{"formula": "thallium actinium plutonium oxide (TlAc2PuO8)", "sg": "P2/m", "xc": "r²SCAN", "atomic volume [A^3/atom]": 16}
{"formula": "Al7O2F17", "sg": "Cc", "xc": "r²SCAN", "atomic volume [A^3/atom]": 10}
{"formula": "calcium tin selenide (Ca3SnSe4)", "sg": "P4/mmm", "case": "(001) plane strained biaxially by -1.6%", "xc": "AM05", "atomic volume [A^3/atom]": 26}
{"formula": "MgGa2SnN4", "sg": "Pmm2", "xc": "HSE06", "atomic volume [A^3/atom]": 12}